Computed values

## C10H16CoO10 (space group P-1)
r2SCAN+U+rVV10 shifted to the HSE06 gap results
photon energy at which the direct absorption coefficient reaches 1 μm⁻¹: 4.35 eV
calculated absorption edge offset above Eg: 0.22 eV
photon energy at which the direct absorption coefficient reaches 10 μm⁻¹: 4.50 eV
α at 589 nm (direct transitions only): 0.00 per μm
ideal solar conversion efficiency of a 0.5 micron thick PV cell without phonon-assisted absorption: 0.0 %

## InUCl5 (space group C2/c, No. 15)
r2SCAN+U shifted to the HSE06 gap results
photon energy at which the direct absorption coefficient reaches 1 μm⁻¹: 3.28 eV
calculated absorption edge offset above Eg: 0.34 eV
photon energy at which the direct absorption coefficient reaches 10 μm⁻¹: 3.70 eV
α at 589 nm (direct transitions only): 0.00 per μm
ideal solar conversion efficiency of a 0.5 micron thick PV cell without phonon-assisted absorption: 2.9 %

## CsKNa2Se2 (space group P4mm)
r2SCAN+rVV10 shifted to the HSE06 gap results
photon energy at which the direct absorption coefficient reaches 1 μm⁻¹: 3.03 eV
calculated absorption edge offset above Eg: 0.12 eV
photon energy at which the direct absorption coefficient reaches 10 μm⁻¹: 4.01 eV
α at 589 nm (direct transitions only): 0.00 per μm
ideal solar conversion efficiency of a 0.5 micron thick PV cell without phonon-assisted absorption: 4.0 %

## CoF3 (cobalt(III) fluoride) (space group C2/m, No. 12)
r2SCAN+U+rVV10 shifted to the HSE06 gap results
photon energy at which the direct absorption coefficient reaches 1 μm⁻¹: 4.25 eV
calculated absorption edge offset above Eg: 0.05 eV
photon energy at which the direct absorption coefficient reaches 10 μm⁻¹: 4.43 eV
α at 589 nm (direct transitions only): 0.00 per μm
ideal solar conversion efficiency of a 0.5 micron thick PV cell without phonon-assisted absorption: 0.0 %

## C9H9ClN4O (space group P-1, No. 2)
r2SCAN+rVV10 shifted to the HSE06 gap results
photon energy at which the direct absorption coefficient reaches 1 μm⁻¹: 4.47 eV
calculated absorption edge offset above Eg: 0.02 eV
photon energy at which the direct absorption coefficient reaches 10 μm⁻¹: 4.53 eV
α at 589 nm (direct transitions only): 0.00 per μm
ideal solar conversion efficiency of a 0.5 micron thick PV cell without phonon-assisted absorption: 0.0 %

## LaAmCl6 (space group P-6, No. 174)
r2SCAN+rVV10 shifted to the HSE06 gap results
photon energy at which the direct absorption coefficient reaches 1 μm⁻¹: 2.92 eV
calculated absorption edge offset above Eg: 0.09 eV
photon energy at which the direct absorption coefficient reaches 10 μm⁻¹: 2.96 eV
α at 589 nm (direct transitions only): 0.00 per μm
ideal solar conversion efficiency of a 0.5 micron thick PV cell without phonon-assisted absorption: 3.9 %

## Ta3O6N (space group Cm, No. 8)
r2SCAN shifted to the HSE06 gap results
photon energy at which the direct absorption coefficient reaches 1 μm⁻¹: 3.98 eV
calculated absorption edge offset above Eg: 0.63 eV
photon energy at which the direct absorption coefficient reaches 10 μm⁻¹: 4.49 eV
α at 589 nm (direct transitions only): 0.00 per μm
ideal solar conversion efficiency of a 0.5 micron thick PV cell without phonon-assisted absorption: 0.2 %

## PbZr(PO4)2 (space group C2/m)
r2SCAN shifted to the HSE06 gap with spin–orbit coupling results
photon energy at which the direct absorption coefficient reaches 1 μm⁻¹: 5.50 eV
calculated absorption edge offset above Eg: 0.12 eV
photon energy at which the direct absorption coefficient reaches 10 μm⁻¹: 5.56 eV
α at 589 nm (direct transitions only): 0.00 per μm
ideal solar conversion efficiency of a 0.5 micron thick PV cell without phonon-assisted absorption: 0.0 %